Calculated properties

crystal of germanium grown at 450 °C with gallium impurities at a density of 10^20.45 cm⁻³ by HSE (25% exact exchange in Si, 33% in Ge) => acceptor level above the valence band maximum 0.00983 eV
Zr-doped WSe<sub>2</sub> (10^19.8 cm⁻³) grown at 1100 °C with an anion share of 0.76 by VASP (PBEsol) => acceptor level above the valence band maximum 0.169 eV, decimal logarithm of the solubility in atoms per cubic centimetre 18.56, dopant supersaturation 0.453 eV
CuScO<sub>2</sub> doped to 10^17.45 cm⁻³ with magnesium, grown at 490 °C in 10^−0.5 bar of hydrogen with anion and copper shares of 0.42 and 0 respectively, and subsequently annealed at 490 °C by VASP (PBEsol) (remark: hydrogen from H2 or its compound with the anion, whichever gives it the lower chemical potential) => acceptor level above the valence band maximum 0.256 eV
WSe<sub>2</sub>-based alloy (WS<sub>2</sub> fraction: 30%, dopant: Nb, doping level: 10^20.62/cm³, growth temp.: 820 °C, anion share: 0.7) by HSE06 with charged-cell correction => acceptor level above the valence band maximum 0.151 eV
4H-SiC crystal grown in hydrogen (10^−1 bar, 1550 °C, anion share 1) with Mg incorporated at 10^16.7 cm⁻³ by VASP (PBEsol) (remark: hydrogen from H2 or its compound with the anion, whichever gives it the lower chemical potential) => acceptor level above the valence band maximum 0.303 eV, dopant supersaturation 0.581 eV
GeO2 with 45% SnO2, doped with 10^15.6 cm⁻³ Al, grown at 700 °C with anion share 1 and 10^0 bar of hydrogen, annealed at 700 °C by HSE with 33% exact exchange (remark: hydrogen from H2 or its compound with the anion, whichever gives it the lower chemical potential) => acceptor level above the valence band maximum 0.915 eV
4H-SiC, doped with 10^18.85 cm⁻³ Al, grown at 1900 °C with anion share 1 and 10^−1 bar of hydrogen by HSE06 with charged-cell correction (remark: hydrogen from H2 or its compound with the anion, whichever gives it the lower chemical potential) => acceptor level above the valence band maximum 0.213 eV
magnesium-doped c-GaN with a doping level of 10^16 cm⁻³, grown in 10^0 bar of hydrogen at 850 °C (anion share 0.9) and post-annealed at 610 °C by VASP (PBEsol with hybrid band edges) (remark: hydrogen from H2 or its compound with the anion, whichever gives it the lower chemical potential) => acceptor level above the valence band maximum 0.127 eV